DFT results

When Yb2O3 [C2/m] is calculated with r2SCAN+rVV10 (remark: the magnetic order is undecided), the maximum magnetic moment on an individual atom is 0.93 μ_B, the magnetization is 0.36 T and the FM stabilisation energy against the most favourable competing order is 1 meV per magnetic atom. Experimentally, Yb2O3 (Ia-3) has an ordered moment of 1.05 μB (for Yb, 1.25 K, site I).
We ran r2SCAN+U on flinkite (Mn3(AsO4)(OH)4) and found that its maximum magnetic moment on an individual atom is 4.24 μ_B, its magnetization is 0.00 T and its FM stabilisation energy against the most favourable competing order is -8 meV per magnetic atom.
When Nb5Co9Ga3Ge2 [R3m] is calculated with r²SCAN (remark: the magnetic order is undecided), the maximum magnetic moment on an individual atom is 1.41 μ_B, the magnetization is 0.41 T, the absolute value of the spin polarization at EF is 100 % and the FM stabilisation energy against the most favourable competing order is 1 meV per magnetic atom.
When TiNb3 [Cmcm] is calculated with r²SCAN (remark: the magnetic order is undecided), the maximum magnetic moment on an individual atom is 0.23 μ_B, the magnetization is 0.07 T, the absolute value of the spin polarization at EF is 4 % and the FM stabilisation energy against the most favourable competing order is 1 meV per magnetic atom.
When Sr4CoO5 [Cmcm] is calculated with r²SCAN, the maximum magnetic moment on an individual atom is 0.86 μ_B, the magnetization is 0.00 T and the FM stabilisation energy against the most favourable competing order is -20.6 meV per magnetic atom.
We ran r2SCAN+U+rVV10 on Mn2VBr6 [Pnnm] and found that its maximum magnetic moment on an individual atom is 4.54 μ_B, its magnetization is 0.00 T and its FM stabilisation energy against the most favourable competing order is -14 meV per magnetic atom.
When Th3MnSb4N2 [P4mm] is calculated with r²SCAN, the maximum magnetic moment on an individual atom is 4.05 μ_B, the magnetization is 0.00 T, the absolute value of the spin polarization at EF is 0.0 % and the FM stabilisation energy against the most favourable competing order is -214 meV per magnetic atom.
When MoRhGe [P-62m] is calculated with r²SCAN, the maximum magnetic moment on an individual atom is 0.96 μ_B, the magnetization is 0.09 T, the absolute value of the spin polarization at EF is 28 % and the FM stabilisation energy against the most favourable competing order is -27.8 meV per magnetic atom.